{"formula": "orthorhombic HfSi2C3", "sg": "Pmm2, No. 25", "xc": "TPSSh", "calculated smallest direct gap [eV]": 1.618}
{"formula": "rhombohedral strontium hexafluoroplumbate(IV) (SrPbF6)", "sg": "R-3, No. 148", "xc": "GGA-PBEsol", "calculated smallest direct gap [eV]": 2.926}
{"formula": "(110) orthorhombic TiSnS4 surface", "sg": "Imma, No. 74", "case": "5.0 Å film", "xc": "WC", "calculated smallest direct gap [eV]": 0.866}
{"formula": "tetragonal KMg4PAs2", "sg": "P4/mmm, No. 123", "case": "at 1 GPa", "xc": "DFT-LDA", "calculated smallest direct gap [eV]": 1.230}